r2SCAN gives AmO₆TaYb₂ (#14) an Yb 5d PDOS at EF (states/eV/Yb atom) of 0.032, an Yb 4f PDOS at EF (states/eV/Yb atom) of 2.94, an Am 6d PDOS at EF (states/eV/Am atom) of 0.042, an Am 5f PDOS at EF (states/eV/Am atom) of 2.18, a Ta 5d PDOS at EF (states/eV/Ta atom) of 0.086 and an O 2p PDOS at EF (states/eV/O atom) of 0.043.

r2SCAN gives Sr3AuGa3Ge2 (P-62m) a Sr 4d PDOS at EF (states/eV/Sr atom) of 0.16, an Au 5d PDOS at EF (states/eV/Au atom) of 0.060, a Ga 4s PDOS at EF (states/eV/Ga atom) of 0.063, a Ga 4p PDOS at EF (states/eV/Ga atom) of 0.18, a Ge 4s PDOS at EF (states/eV/Ge atom) of 0.022 and a Ge 4p PDOS at EF (states/eV/Ge atom) of 0.24.

r2SCAN gives CaMgP₂Pt₂ (#26) a Ca 3d PDOS at EF (states/eV/Ca atom) of 0.20, a Pt 5d PDOS at EF (states/eV/Pt atom) of 0.12 and a P 3p PDOS at EF (states/eV/P atom) of 0.17.

r2SCAN+rVV10 gives As₂BiTeY₄ (#10) an Y 4d PDOS at EF (states/eV/Y atom) of 0.42, a Bi 6s PDOS at EF (states/eV/Bi atom) of 0.002, a Bi 6p PDOS at EF (states/eV/Bi atom) of 0.10, an As 4s PDOS at EF (states/eV/As atom) of 0.003, an As 4p PDOS at EF (states/eV/As atom) of 0.053 and a Te 5s PDOS at EF (states/eV/Te atom) of 0.002.